Computed values

compound	space group	functional	result	lab value
half-Heusler lithium magnesium nitride	-	r2SCAN	density 2.47 g/cm³; energy above competing phases -66 meV/atom; cohesive energy 3.47 eV/atom	LiMgN (antifluorite type): density 2.41 g/cm³
HgPt2I6	#1	r2SCAN	density 6.33 g/cm³; energy above competing phases 29 meV/atom; cohesive energy 2.38 eV/atom	-
(H3O)V4O10	#7	r2SCAN+U	density 2.78 g/cm³; energy above competing phases 44 meV/atom	-
ordered BiI0.5Br0.5	#12	rev-vdW-DF2	density 6.77 g/cm³; energy above competing phases 22 meV/atom	-
CrB3O6	#176	r2SCAN+U	density 2.73 g/cm³; energy above competing phases 51 meV/atom	-
Sr(N3)2 (strontium azide)	#139	r2SCAN	density 2.58 g/cm³; energy above competing phases 89 meV/atom; cohesive energy 4.55 eV/atom	Sr(N3)2 (Fddd): density 2.73 g/cm³
Ti2NbCu	#123	PBE	density 6.52 g/cm³; cohesive energy 5.30 eV/atom; states at Fermi level 1.26 per eV per atom	-
Ti3CN2	#139	PBEsol	density 5.359 g/cm³; mean distance to the nearest neighbour 2.105 Å; lattice constant a 2.988 Å; lattice constant c 12.74 Å; mean distance from the Ti site to its 6 nearest neighbours 2.117 Å	-